C8H7CuIN3 [P-1] by r2SCAN+rVV10 -> electrons per atom (filled shells, H 1s) 0.6, band centre from the valence band top (filled shells, H 1s) -7.61 eV, electrons per atom (filled shells, I 5p) 5.6, band centre from the valence band top (filled shells, I 5p) -2.30 eV
Ta$_{3}$Nb$_{6}$W [P2$_{1}$/m, no. 11] by r²SCAN -> electrons per atom (filled shells, Ta 5d) 3.9, band centre from the Fermi level (filled shells, Ta 5d) -1.67 eV, electrons per atom (filled shells, Nb 4d) 4.3, band centre from the Fermi level (filled shells, Nb 4d) -1.76 eV, electrons per atom (filled shells, W 5d) 4.9, band centre from the Fermi level (filled shells, W 5d) -1.93 eV
amorphous Ti$_{0.64}$Y$_{0.36}$O$_{1.82}$ by r2SCAN+rVV10 (remark: a learned potential made the glass; this method failed its lab check; its conductivities tend to be low) -> Allen-Feldman thermal conductivity (100 K) 0.493 W/(m K), Allen-Feldman thermal conductivity (150 K) 0.712 W/(m K), Allen-Feldman thermal conductivity (200 K) 0.870 W/(m K), Allen-Feldman thermal conductivity (250 K) 0.982 W/(m K), Allen-Feldman thermal conductivity (400 K) 1.16 W/(m K), Allen-Feldman thermal conductivity (500 K) 1.22 W/(m K)
magnesium germanium nitride [R-3m, no. 166], +1.5% biaxial strain in the (10-10) plane by PET-OMAD-S (machine-learned potential) -> energy relative to the unstrained cell 5.641 meV/atom, mean in-plane stress, positive in tension 6.323 GPa
Sr3Zn9Al2 [Immm] by r²SCAN -> energy of formation -0.22 eV per atom
ScPdAl [Pnma] by r²SCAN -> plasma frequency 3.77 eV, rms Fermi velocity 4.66 ×10⁵ m/s, resistivity times mean free path 17.4 ×10⁻¹⁶ Ω m², lowest plasma frequency 2.76 eV, highest plasma frequency 4.26 eV, resistivity times mean free path along best axis 14.4 ×10⁻¹⁶ Ω m²
BaCaZnSb2 [Cmc21], at 600 K by r2SCAN+rVV10 -> lattice thermal conductivity 0.99 W/(m K), isotopically pure lattice thermal conductivity 0.99 W/(m K), lattice thermal conductivity in 100 nm grains 0.84 W/(m K), lattice thermal diffusivity 0.75 mm²/s, isochoric heat capacity 1.32 MJ/(m³ K), heat capacity weighted anharmonic linewidth percent of frequency 3.9
Cs$_{3}$RbMn$_{2}$Cl$_{9}$ [P-3m1, no. 164] by r2SCAN+U+rVV10 -> mean Bader charge (Cs) 0.88 e, mean Bader charge (Rb) 0.85 e, mean Bader charge (Mn) 1.54 e, mean Bader charge (Cl) -0.73 e